DFT results

Crystal	Space group	Case	Theory	Remark	Result
BaTi4O9	Pmmn	Nb-on-Ti substitution, site 4e at 0.25 0.54 0.69	DD-RSH-CAM	-	(+/0) defect level above the top of the valence band 4.21 eV; (0/-) defect level above the top of the valence band 5.37 eV
wurtzite AlN	P63mc	S on N's site next to Zn on Al's site	r²SCAN	-	(+/0) defect level above the top of the valence band 0.02 eV
ZB InP	-	P-on-In antisite defect	DD-RSH-CAM	-	(2+/+) defect level above the top of the valence band 0.97 eV; (2+/+) defect level below the bottom of the conduction band 0.48 eV; (+/0) defect level above the top of the valence band 1.20 eV; (+/0) defect level below the bottom of the conduction band 0.26 eV
Sb2TeS2	R3m	vacant Te site	r²SCAN+rVV10 with HSE06 band edges	further charges may be stable	(2+/0) defect level above the top of the valence band 0.70 eV; (2+/0) defect level below the bottom of the conduction band 0.35 eV
BaHgSe2	Pmc21	Hg-on-Se antisite defect, site 2a at 0 0.23 0.62	HSE06	-	(2+/0) defect level above the top of the valence band 1.19 eV; (2+/0) defect level below the bottom of the conduction band 0.38 eV; (0/2-) defect level above the top of the valence band 1.55 eV; (0/2-) defect level below the bottom of the conduction band 0.01 eV
CdBeS2	Pna21	native S interstitial	r²SCAN with HSE06 band edges	-	(2+/+) defect level above the top of the valence band 0.47 eV; (2+/+) defect level below the bottom of the conduction band 3.13 eV; (+/0) defect level above the top of the valence band 0.74 eV; (+/0) defect level below the bottom of the conduction band 2.86 eV; (0/2-) defect level above the top of the valence band 3.23 eV; (0/2-) defect level below the bottom of the conduction band 0.37 eV
chalcopyrite CdSiSb2	-	H interstitial	r²SCAN+rVV10 with HSE06 band edges	-	(+/-) defect level above the top of the valence band 0.27 eV; (+/-) defect level below the bottom of the conduction band 0.67 eV
Cd4OS3	Pmn21	native O interstitial	HSE06	-	(+/0) defect level above the top of the valence band 0.91 eV; (+/0) defect level below the bottom of the conduction band 0.86 eV
ordered Hg0.25Cd0.75Te	P-43m	H interstitial	HSE06	-	(+/0) defect level above the top of the valence band 1.12 eV; (+/0) defect level below the bottom of the conduction band 0.00 eV
non-crystalline La2O3	-	Si-on-La substitution, mean over sites	HSE06	this method failed its lab check; a learned potential made the glass; the carrier often lies away from the defect	(+/0) defect level above the top of the valence band 4.01 eV; (+/0) defect level below the bottom of the conduction band 0.76 eV; (0/-) defect level above the top of the valence band 4.14 eV; (0/-) defect level below the bottom of the conduction band 0.64 eV
non-crystalline SiO2	-	Ca interstitial, mean over sites	HSE06	this method failed its lab check; a learned potential made the glass; HSE06 spreads holes too much in silica	(2+/+) defect level above the top of the valence band 5.39 eV; (2+/+) defect level below the bottom of the conduction band 2.10 eV; (+/0) defect level above the top of the valence band 4.52 eV; (+/0) defect level below the bottom of the conduction band 2.97 eV; (2+/0) defect level above the top of the valence band 4.96 eV; (2+/0) defect level below the bottom of the conduction band 2.54 eV
Li4GeO4	Cmcm	Al on Ge's site	HSE06	further charges may be stable	(0/-) defect level above the top of the valence band 1.40 eV; (0/-) defect level below the bottom of the conduction band 4.80 eV